Crystal  Symmetry  Functional  Remark  Result
KSc2NbO6  C2/m  HSE06  -  unit cell volume (Z = 4) 503.1 Å³
CuAg2AuSn2  P-3m1  PBE  -  volume of the unit cell (Z = 1) 118.1 Å³; volume per atom 19.68 Å³
ZrSiCSn  P3m1, No. 156  PET-MAD-S 1.6 (machine-learned potential)  -  unit cell volume 221.7 Å³; number of atoms in the cell 12
Cs₂CaF₄  I4/mmm, No. 139  r2SCAN  -  volume of the unit cell (14 atoms) 299.9 Å³
(NH₄)₃CsSn₄Cl₁₂  P1, No. 1  r2SCAN+rVV10  -  cell volume V 651.5 Å³; number of atoms in the cell 32
rutile TiO2  P42/mnm  revPBE  -  cell volume (6 atoms) 65.12 Å³
TaSiC₂  P4̄m2, No. 115  PBEsol  -  cell volume V 48.88 Å³; number of atoms in the cell 4
Ti₃ICl₇  Cm, No. 8  r2SCAN+U+rVV10  -  unit cell volume (22 atoms) 568.9 Å³
Cs₂AlVF₆  I4/mmm, No. 139  r2SCAN  -  unit cell volume 344.4 Å³; number of formula units Z 2
lanthanum aluminate (LaAlO₃)  P3m1, No. 156  PBE  -  volume of the unit cell 69.31 Å³; number of formula units Z 1
Mg₈S₃O₂SeTe₂  Pmm2, No. 25  MACE-MPA-0 (machine-learned potential)  doubtful: it relaxed to a cell whose proportions differ from the given one's by over 8%  cell volume V (16 atoms) 361.1 Å³
Cu₇GaSi₂  I4/mmm, No. 139  PBEsol  -  unit cell volume (20 atoms) 259.5 Å³; volume per atom 12.97 Å³
Sn₃GaN  Cmcm, No. 63  PBEsol  -  conventional cell volume 405.2 Å³; number of formula units Z 4
TiTa₂Mo  P4/mmm, No. 123  r2SCAN  -  unit cell volume 68.48 Å³; number of atoms in the cell 4; volume per atom 17.12 Å³
ZnSnF₄  P1̄, No. 2  r2SCAN+rVV10  -  volume of the unit cell (Z = 2) 157.9 Å³
TaWRhNi5  Amm2  HSE06  -  volume of the conventional unit cell 194.7 Å³; number of formula units Z 2
scandium(III) sulfide (Sc₂S₃)  Fddd, No. 70  HSE06  -  cell volume V (Z = 16) 1706 Å³
Bi2O2S  Fmmm  MACE-MPA-0 (machine-learned potential)  -  unit cell volume (20 atoms) 357.7 Å³
Mg₄TiSiO₈  P3m1, No. 156  PET-OMAD-S (machine-learned potential)  -  unit cell volume (14 atoms) 152.6 Å³
SrCaS₂  P3̄m1, No. 164  r2SCAN+rVV10  -  volume of the unit cell 101.1 Å³; number of formula units Z 1; volume per atom 25.28 Å³
Mg4VO5  I4/m  HSE06  -  unit cell volume 188.8 Å³; number of formula units Z 2
BaTi₂PdAs₄  Cmcm, No. 63  r2SCAN  -  unit cell volume 688.0 Å³; number of formula units Z 4
MgZnO2  P4/mmm  PBEsol  -  cell volume V 38.19 Å³; number of atoms in the cell 4
alpha-gallium nitride  -  PBEsol  -  unit cell volume 45.44 Å³; number of formula units Z 2; volume per atom 11.36 Å³
Y2MgRu2  I4/mmm  r2SCAN  -  unit cell volume 210.5 Å³; number of formula units Z 2
Al₃BO₆  Cm, No. 8  r2SCAN  -  unit cell volume 630.0 Å³; number of formula units Z 6
Cs2BaMn4P4  I4/mmm  r2SCAN+rVV10  -  conventional cell volume (22 atoms) 523.4 Å³
Zn₂AlNO₂  Cmc2₁, No. 36  HSE06  -  unit-cell volume (24 atoms) 272.2 Å³
CrMo2O8  C2/m  r2SCAN+U  -  unit cell volume 317.7 Å³; number of formula units Z 2; volume per atom 14.44 Å³
Zr₃N  R3̄c, No. 167  MACE-MPA-0 (machine-learned potential)  -  unit cell volume (hexagonal axes, 24 atoms) 437.3 Å³
BaCaZnP₂  Cmc2₁, No. 36  r2SCAN+rVV10  -  unit cell volume 490.3 Å³; number of formula units Z 4; volume per atom 24.51 Å³
lead (Pb)  Fm3̄m, No. 225  PBEsol  -  conventional cell volume (4 atoms) 120.4 Å³; volume per atom 30.09 Å³